{"formula": "GeKRhS4", "sg": "Imma, No. 74", "case": "same cell size and shape as AgRhGeS4", "xc": "PBEsol", "photon energy at which the absorption coefficient reaches 10 μm⁻¹ [eV]": 1.837, "R at 589 nm [%]": 37.73, "589 nm refractive index": 3.938, "extinction coefficient at 589 nm": 0.956, "193 nm refractive index": 2.162, "extinction coefficient at 193 nm": 1.830}
{"formula": "GaMg2N4Sb", "sg": "Pmn21, No. 31", "xc": "PBEsol", "B0 [GPa]": 137}
{"formula": "stannite-type Cu2HgSnTe4", "case": "Si at infinite dilution", "xc": "r²SCAN+rVV10", "remark": "it replaces Sn; with a chemical potential of -0.5 eV for the replaced atom", "dissolution energy from the elemental solute [eV]": -0.09}
{"formula": "Br5Cs2CuTl", "sg": "Cmc21, No. 36", "xc": "r²SCAN+U+rVV10", "E_hull [meV/atom]": 76, "density [g/cc]": 4.79, "ΔHf (incl. SOC) [eV atom⁻¹]": -1.215}